First-principles data

When ytterbium sesquisulfide (Yb2S3) (Pnma) is calculated with DFT-r2SCAN, the energy above hull is 77 meV/atom, the cohesive energy is 4.59 eV/atom, the states at Fermi level is 0.81 per eV per atom, the unenhanced Sommerfeld coefficient is 9.50 mJ/(mol K²), the density is 7.01 g/cm³ and the formation energy with spin-orbit coupling is -2.045 eV/atom. In experiments on Yb2S3 (phase not stated), the density is 6.04 g/cm³ (theoretical density). We ran DFT-r2SCAN on LaBi2RuO8 (Cmmm) and found that its energy above hull is 142 meV/atom, its cohesive energy is 4.67 eV/atom, its states at Fermi level is 0.27 per eV per atom, its unenhanced Sommerfeld coefficient is 7.6 mJ/(mol K²), its density is 7.09 g/cm³ and its formation energy with spin-orbit coupling is -1.470 eV/atom.